First-principles data

AlGaCu2Se4 in I-4, CB electrons by r²SCAN + spin-orbit coupling → maximum power factor divided by relaxation time at 300 K 1.4 ×10¹⁰ W/(m K² s), maximum power factor divided by relaxation time at 600 K 6.7 ×10¹⁰ W/(m K² s), maximum power factor divided by relaxation time at 900 K 15 ×10¹⁰ W/(m K² s)